Simulation summary

We ran PET-OMAD-S (machine-learned potential) on cubic gallium(III) phosphide in Pa-3, cubic and found that its volume of the unit cell is 294.5 Å³ and its number of atoms in the cell is 16.
We ran r2SCAN on orthorhombic MgZr2In3 in Cmmm, orthorhombic and found that its unit cell volume (12 atoms) is 261.1 Å³ and its volume per atom is 21.76 Å³.
When trigonal AgNiSn2 in P-3m1, trigonal is calculated with PET-OMat-S (machine-learned potential), the volume of the conventional unit cell is 81.79 Å³, the number of formula units Z is 1 and the volume per atom is 20.45 Å³.
When orthorhombic CaCo2B2 in Fddd, orthorhombic is calculated with PBE, the volume of the conventional unit cell is 486.4 Å³ and the number of formula units Z is 8.